First-principles data

Cs₈Cu₆MnF₃₀ in No. 225 by r2SCAN+U → formation energy from the elements -2.2 eV atom⁻¹
Al₄CO₄ in No. 36, antisite oxygen on the carbon sublattice, growth conditions most conducive to defect formation by r2SCAN with HSE06 band edges → defect formation energy at the valence band maximum (q = +2) -3.02 eV, defect formation energy at the valence band maximum (q = 0) 3.00 eV, defect formation energy at the valence band maximum (q = -1) 7.96 eV, defect formation energy at the valence band maximum (q = -2) 13.88 eV
Ba₂TcSi₇O₁₈ in No. 149 by r2SCANh → theoretical min. direct gap 4.76 eV, mass density 3.94 g/cm³, decomposition energy ΔE_d (compound minus competing phases) 1 meV per atom
Ca2ZnRhO6 in C2/m by DFT (r2SCAN) → E_above_hull 70 meV per atom, energy of cohesion 4.70 eV atom⁻¹, mass density 4.98 g/cm³
HgP₂ in No. 33, CB electrons by r2SCAN + spin-orbit coupling → S at carrier concentration 1e+18 cm⁻³ and T = 300 K -548 μV K⁻¹, S at carrier concentration 1e+19 cm⁻³ and T = 300 K -354 μV K⁻¹, S at carrier concentration 1e+20 cm⁻³ and T = 300 K -181 μV K⁻¹, S at carrier concentration 1e+21 cm⁻³ and T = 300 K -60 μV K⁻¹
CaCrMnP₂ in No. 119, +3% biaxial strain in (100), no Poisson relaxation by DFT (r2SCAN) (remark: doubtful; without LO-TO splitting) → top zone-centre optical mode 366 1/cm
Ti₂RhPd in No. 123 by DFT (r2SCAN) → small-sphere absorption in water over the 400–700 nm range 14 μm²/μm³, small-sphere absorption in water over the 700–1350 nm range 4.6 μm²/μm³
Ce₂Rh₆P in No. 225 by DFT (r2SCAN) → plasma energy ħω_p 2.93 eV, RMS Fermi velocity 2.89 ×10⁵ m/s, electrical resistivity times electron MFP 18.2 ×10⁻¹⁶ Ω m²
HgCdTe₂ (112) [zincblende (110)]/CdZnTe₂ (112) [zincblende (110)], coincidence cell 4 by r2SCAN+rVV10 with HSE06 band edges (remark: not checked against measurements) → E_v(film) - E_v(substrate) 0.17 eV, E_c(film) - E_c(substrate) -0.93 eV
Ba₂Cu₄GeSb₃ in No. 115 by AM05 → mean density of states in a window of roughly ±0.4 eV centred on E_F 0.344 states/eV per atom
Gd₃CdAlS₇ in No. 173 by DFT (r2SCAN) → average on-site plus induced spin moment μ_s per Gd 7 Bohr magnetons
Ti₃SiC₂ MAX phase by DFT (r2SCAN) → mass density 4.51 g/cm³, decomposition energy ΔE_d (compound minus competing phases) -9 meV per atom, energy of cohesion 6.59 eV atom⁻¹, electronic DOS g(E_F) 0.36 per eV per atom; vs measured: density = 4.53 g/cm³ (ceramic)
rhombohedral AgBiSe₂, CB electrons by r2SCAN + spin-orbit coupling (remark: The undoped crystal's own electrons and holes change the coefficient by 10 μV/K or more up to 10¹⁸ per cm³ at 300 K, up to 10¹⁹ at 600 K and up to 10²⁰ at 900 K, and the second set's often at heavier doping and lower temperature too. Those values, of which some even have their sign reversed, hang on the gap, and on giving electrons and holes the same relaxation time. r2SCAN usually makes a gap too narrow. HSE06 gives these bands a gap of 0.38 eV) → S at carrier concentration 1e+18 cm⁻³ and T = 900 K 115 μV K⁻¹, S at carrier concentration 1e+19 cm⁻³ and T = 900 K 74 μV K⁻¹, S at carrier concentration 1e+20 cm⁻³ and T = 900 K -147 μV K⁻¹, S at carrier concentration 1e+21 cm⁻³ and T = 900 K -115 μV K⁻¹
KErSnI₆ in No. 149 by r2SCAN+rVV10 → ab-plane hole mass 3.9 mₑ, m_h* (∥ c) 2.5 mₑ
AgAu₄Zn₂Al in No. 166 by DFT (r2SCAN) → average imaginary part of the interband relative permittivity (800–2500 nm) 21
La2Ga2Si in Cmcm by DFT (r2SCAN) → saturation magnetization 0.048 T, DOS spin polarization at E_F 17 %